Calculated properties

At the r2SCAN meta-GGA level, Pd3Cu2Ga (Cmmm) shows a mean atoms-in-molecules (AIM) charge on Pd of -0.37 e, a mean atoms-in-molecules (AIM) charge on Cu of 0.22 e and a mean atoms-in-molecules (AIM) charge on Ga of 0.67 e. According to PET-OMat-S (machine-learned potential), MoNi2Al (P4/mmm) (+3% shear strain between [110] and [001]) has a lowest q = 0 optical phonon frequency ν_opt (minus sign if imaginary) of 151.6 1/cm.